ZrNbFe₂Ru₂Sn₂ (P4̄m2), double counting: fixed, bands: r2scan, kelvin: 600 by r²SCAN+DMFT at 600 K with a fixed double counting -> magnetic-ion contribution to the states at the poorer edge of the DMFT gap (0 if there is no gap or a wide band sets it) 0.00 %
dimolybdenum trioxide (Mo₂O₃) (Pbcn), double counting: following, bands: r2scan, kelvin: 600 by r²SCAN+DMFT at 600 K -> magnetic-ion contribution to the states at the poorer edge of the DMFT gap (0 if there is no gap or a wide band sets it) 0.00 %
Li₂CoSn₅ (C2), double counting: fixed, bands: pbesol, kelvin: 600 by PBEsol+DMFT at 600 K with a fixed double counting -> magnetic-ion contribution to the states at the poorer edge of the DMFT gap (0 if there is no gap or a wide band sets it) 0.00 %
CuAl2-type iron digermanide, double counting: fixed, bands: pbesol, kelvin: 600 by PBEsol+DMFT at 600 K with a fixed double counting -> magnetic-ion contribution to the states at the poorer edge of the DMFT gap (0 if there is no gap or a wide band sets it) 0.00 %
Li₆Ni₂CuN₃ (R3̄) by r²SCAN+DMFT at 600 K with a fixed double counting -> magnetic-ion contribution to the states at the poorer edge of the DMFT gap (0 if there is no gap or a wide band sets it) 0.00 %
Zr₄MnCu (I422), double counting: fixed, bands: r2scan, kelvin: 600 by r²SCAN+DMFT at 600 K with a fixed double counting -> magnetic-ion contribution to the states at the poorer edge of the DMFT gap (0 if there is no gap or a wide band sets it) 0.00 %, mean persistent Mn moment (DMFT) 1.33 μ_B
Ca₃Fe₃As₅P (P1̄), double counting: fixed, bands: pbesol, kelvin: 600 by PBEsol+DMFT at 600 K with a fixed double counting -> magnetic-ion contribution to the states at the poorer edge of the DMFT gap (0 if there is no gap or a wide band sets it) 0.00 %
FeRhGa₂ (I4/mmm), double counting: fixed, bands: r2scan, kelvin: 600 by r²SCAN+DMFT at 600 K with a fixed double counting -> magnetic-ion contribution to the states at the poorer edge of the DMFT gap (0 if there is no gap or a wide band sets it) 0.00 %
Fe6Ge2Si (P-62m) by r²SCAN+DMFT at 600 K with a fixed double counting -> magnetic-ion contribution to the states at the poorer edge of the DMFT gap (0 if there is no gap or a wide band sets it) 0.00 %
Mn₉Si₇N₁₆ (P4̄), double counting: fixed, bands: r2scan, kelvin: 600 by r²SCAN+DMFT at 600 K with a fixed double counting -> magnetic-ion contribution to the states at the poorer edge of the DMFT gap (0 if there is no gap or a wide band sets it) 0.00 %, mean persistent Mn moment (DMFT) 4.14 μ_B
HgNiO3 (R-3c), double counting: following, bands: r2scan, kelvin: 600 by r²SCAN+DMFT at 600 K -> magnetic-ion contribution to the states at the poorer edge of the DMFT gap (0 if there is no gap or a wide band sets it) 0.00 %
Chevrel phase LuMo₆S₈ by PBEsol+DMFT at 600 K with a fixed double counting -> magnetic-ion contribution to the states at the poorer edge of the DMFT gap (0 if there is no gap or a wide band sets it) 0.00 %